DFT results

When cubic GaAl6BN8 (F-43m, No. 216) (at p = 6 GPa) is calculated with HSE06, the computed band gap E_g is 4.51 eV.
We ran HSE06 on Ca4Si3O9(OH)2 (Ama2) and found that its computed band gap E_g is 6.60 eV.